Simulation summary

With r²SCAN+rVV10, we obtain for Bi₄BaO₆Cl₂ in I4/mmm an E above hull of 132 meV atom⁻¹, an E_coh per atom of 4.10 eV per atom, a DOS at the Fermi level of 0.08 per eV per atom, a bare linear specific-heat coefficient γ_b of 2.3 mJ/(mol K²), a ρ of 7.80 g/cm³ and a formation energy per atom including spin-orbit coupling of -1.500 eV per atom. Calculations on ZnPt₂Fe in Pmmm with r2SCAN yield an E above hull of 12 meV atom⁻¹, an E_coh per atom of 4.85 eV per atom, a DOS at the Fermi level of 0.38 per eV per atom, a bare linear specific-heat coefficient γ_b of 3.60 mJ/(mol K²), a ρ of 15.07 g/cm³ and a formation energy per atom including spin-orbit coupling of -0.451 eV per atom. Calculations on Cs2PaNpS4 in P2/m with r²SCAN+rVV10 yield an E above hull of 16 meV atom⁻¹, an E_coh per atom of 5.03 eV per atom, a DOS at the Fermi level of 0.37 per eV per atom, a bare linear specific-heat coefficient γ_b of 7.04 mJ/(mol K²), a ρ of 6.09 g/cm³ and a formation energy per atom including spin-orbit coupling of -1.798 eV per atom. With r2SCAN, we obtain for ZnCuPtNb in F4̄3m an E above hull of 82 meV atom⁻¹, an E_coh per atom of 4.73 eV per atom, a DOS at the Fermi level of 0.21 per eV per atom, a bare linear specific-heat coefficient γ_b of 1.96 mJ/(mol K²), a ρ of 11.75 g/cm³ and a formation energy per atom including spin-orbit coupling of -0.357 eV per atom. Calculations on SrSeBr in Cmce with r²SCAN+rVV10 yield an E above hull of 50 meV atom⁻¹, an E_coh per atom of 4.00 eV per atom, a DOS at the Fermi level of 0.17 per eV per atom, a bare linear specific-heat coefficient γ_b of 1.17 mJ/(mol K²) and a ρ of 4.53 g/cm³. With r2SCAN, we obtain for Au3In2 with Ni on 4 of 12 Au sites and Sn on 1 of 8 In sites a ΔV/V on formation from the elements of -3.29 %, a formation enthalpy ΔH_f of -0.179 eV/atom and a formation energy relative to competing phases of 0.035 eV/atom. Calculations on GaFeY₂ in P4/mmm with r2SCAN yield an E above hull of 190 meV atom⁻¹, an E_coh per atom of 4.16 eV per atom, a DOS at the Fermi level of 0.80 per eV per atom, a bare linear specific-heat coefficient γ_b of 7.56 mJ/(mol K²) and a ρ of 5.70 g/cm³. With r2SCAN, we obtain for In₂Au₂Sr in I4/mmm an E above hull of 16 meV atom⁻¹, an E_coh per atom of 3.31 eV per atom, a DOS at the Fermi level of 0.48 per eV per atom, a bare linear specific-heat coefficient γ_b of 5.65 mJ/(mol K²), a ρ of 9.50 g/cm³ and a formation energy per atom including spin-orbit coupling of -0.640 eV per atom. Calculations on Hf2V3Mo in R-3m with r2SCAN yield an E above hull of 0.0 meV atom⁻¹, an E_coh per atom of 5.47 eV per atom, a DOS at the Fermi level of 1.30 per eV per atom, a bare linear specific-heat coefficient γ_b of 18.36 mJ/(mol K²), a ρ of 10.11 g/cm³ and a formation energy per atom including spin-orbit coupling of -0.081 eV per atom. With r2SCAN, we obtain for Mg3PdPt2Ga3 in P-62m an E above hull of 34 meV atom⁻¹, an E_coh per atom of 3.92 eV per atom, a DOS at the Fermi level of 0.31 per eV per atom, a bare linear specific-heat coefficient γ_b of 6.57 mJ/(mol K²), a ρ of 8.80 g/cm³ and a formation energy per atom including spin-orbit coupling of -0.670 eV per atom. With PBEsol+DMFT, we obtain for TiBr₂Cl in Amm2 a coefficient of the T-linear term in the electronic heat capacity of 16.260 mJ/(mol K²). With r²SCAN+rVV10, we obtain for ScH2Br in R-3m a constant-volume heat capacity at 50 K of 12.0 J/(mol K), a constant-volume heat capacity at 100 K of 30.0 J/(mol K), a constant-volume heat capacity at 200 K of 46.4 J/(mol K), a constant-volume heat capacity at 298 K of 57.2 J/(mol K), a constant-volume heat capacity at 600 K of 80.0 J/(mol K) and a constant-volume heat capacity at 1000 K of 91.2 J/(mol K). Calculations on Sn₈CuSr₄ in Pmm2 with r2SCAN yield an E above hull of 116 meV atom⁻¹, an E_coh per atom of 3.30 eV per atom, a DOS at the Fermi level of 0.52 per eV per atom, a bare linear specific-heat coefficient γ_b of 15.9 mJ/(mol K²), a ρ of 5.66 g/cm³ and a formation energy per atom including spin-orbit coupling of -0.448 eV per atom. With r2SCAN, we obtain for Cu₄Mg₈La in I4/mmm an E above hull of 35 meV atom⁻¹, an E_coh per atom of 2.64 eV per atom, a DOS at the Fermi level of 0.55 per eV per atom, a bare linear specific-heat coefficient γ_b of 16.9 mJ/(mol K²) and a ρ of 3.96 g/cm³. In experiments on Cr2ThSi2 (I4/mmm), the density is 7.53 g/cm³ (Cr2ThSi2 type, X-ray density, X-ray diffraction). With r2SCAN, we obtain for Cr₂ThSi₂ in I4/mmm an E above hull of 0.0 meV atom⁻¹, an E_coh per atom of 5.02 eV per atom, a DOS at the Fermi level of 0.33 per eV per atom, a bare linear specific-heat coefficient γ_b of 3.85 mJ/(mol K²), a ρ of 7.25 g/cm³ and a formation energy per atom including spin-orbit coupling of -0.575 eV per atom. Calculations on ZnPt₄Ca₂Si₃ in P4̄m2 with r2SCAN yield an E above hull of 0.0 meV atom⁻¹, an E_coh per atom of 5.22 eV per atom, a DOS at the Fermi level of 0.49 per eV per atom, a bare linear specific-heat coefficient γ_b of 11.4 mJ/(mol K²), a ρ of 9.51 g/cm³ and a formation energy per atom including spin-orbit coupling of -0.961 eV per atom. With PBEsol+DMFT, we obtain for the (11-20) surface of Ir2Co5 in R-3m (3.9 Å film) a coefficient of the T-linear term in the electronic heat capacity of 148.89 mJ/(mol K²). Calculations on ZnCu₂GeSe₂S₂ in Pmn2₁ with harmonic phonons in HSE06 (as a correction to r²SCAN's) yield a HSE06 vibrational entropy S_vib at 298 K of 267.2 J/(mol K), a C_V (298 K, harmonic, HSE06) of 184.8 J/(mol K), an upper-to-lower edge frequency ratio of the lowest phonon band gap (HSE06, 1 if no gap) of 1.15, a highest Γ-point phonon frequency without LO-TO splitting (HSE06) of 381 cm-1, a largest imaginary phonon frequency (HSE06, given as negative, 0 if none) of 0 cm-1 and a minimum Γ-point optical mode frequency with the HSE06 hybrid functional (imaginary modes negative) of 58 cm-1. Calculations on NiHoGe₃ in Cmmm with r2SCAN yield an E above hull of 0.0 meV atom⁻¹, a DOS at the Fermi level of 0.25 per eV per atom, a bare linear specific-heat coefficient γ_b of 2.90 mJ/(mol K²) and a ρ of 8.32 g/cm³. Calculations on PtPdNi₂Ge₂ in P4mm with r2SCAN yield an E above hull of 0.0 meV atom⁻¹, an E_coh per atom of 4.88 eV per atom, a DOS at the Fermi level of 0.17 per eV per atom, a bare linear specific-heat coefficient γ_b of 2.40 mJ/(mol K²), a ρ of 11.54 g/cm³ and a formation energy per atom including spin-orbit coupling of -0.397 eV per atom. With PBEsol+DMFT, we obtain for W4RuIr3 in Fmm2 a coefficient of the T-linear term in the electronic heat capacity of 14.624 mJ/(mol K²). Calculations on Bi₃Au₂ in C2/c with r²SCAN+rVV10 yield an E above hull of 60 meV atom⁻¹, an E_coh per atom of 3.00 eV per atom, a DOS at the Fermi level of 0.43 per eV per atom, a bare linear specific-heat coefficient γ_b of 5.00 mJ/(mol K²), a ρ of 12.31 g/cm³ and a formation energy per atom including spin-orbit coupling of 0.095 eV per atom. Calculations on Co₅LiF₁₂ in Cmmm with r²SCAN+U yield an E above hull of 12 meV atom⁻¹, a DOS at the Fermi level of 0.39 per eV per atom, a bare linear specific-heat coefficient γ_b of 16.4 mJ/(mol K²) and a ρ of 4.34 g/cm³. With PBEsol+DMFT, we obtain for TiZrSe₃Te in Cm a coefficient of the T-linear term in the electronic heat capacity of 2.406 mJ/(mol K²). Calculations on Ag2Au4In3 in C2/m with r2SCAN yield an E above hull of 55 meV atom⁻¹, an E_coh per atom of 3.11 eV per atom, a DOS at the Fermi level of 0.27 per eV per atom, a bare linear specific-heat coefficient γ_b of 5.67 mJ/(mol K²), a ρ of 12.44 g/cm³ and a formation energy per atom including spin-orbit coupling of -0.157 eV per atom. With PBEsol+DMFT, we obtain for AlRuNi2C in P4/mmm a coefficient of the T-linear term in the electronic heat capacity of 6.580 mJ/(mol K²). Calculations on Rh₂YLa in Amm2 with r2SCAN yield an E above hull of 67 meV atom⁻¹, an E_coh per atom of 5.51 eV per atom, a DOS at the Fermi level of 0.26 per eV per atom, a bare linear specific-heat coefficient γ_b of 2.44 mJ/(mol K²) and a ρ of 8.08 g/cm³. Calculations on AlNiPtMg in F4̄3m with PBEsol+DMFT yield a coefficient of the T-linear term in the electronic heat capacity of 5.200 mJ/(mol K²). With r2SCAN, we obtain for Rh₅MnS in P4/mmm an E above hull of 79 meV atom⁻¹, an E_coh per atom of 5.01 eV per atom, a DOS at the Fermi level of 0.77 per eV per atom, a bare linear specific-heat coefficient γ_b of 12.74 mJ/(mol K²) and a ρ of 10.22 g/cm³. With PBEsol+DMFT, we obtain for SnNbSe₂ in P6̄m2 a coefficient of the T-linear term in the electronic heat capacity of 4.348 mJ/(mol K²). Calculations on RhMgGe₂ in Cmcm with r2SCAN yield an E above hull of 43 meV atom⁻¹, an E_coh per atom of 4.14 eV per atom, a DOS at the Fermi level of 0.33 per eV per atom, a bare linear specific-heat coefficient γ_b of 3.12 mJ/(mol K²) and a ρ of 6.84 g/cm³. Calculations on AlBa₃F₉ in Pnma with r2SCAN yield a constant-volume heat capacity at 50 K of 77 J/(mol K), a constant-volume heat capacity at 100 K of 160 J/(mol K), a constant-volume heat capacity at 200 K of 246 J/(mol K), a constant-volume heat capacity at 298 K of 281 J/(mol K), a constant-volume heat capacity at 600 K of 312 J/(mol K) and a constant-volume heat capacity at 1000 K of 320 J/(mol K).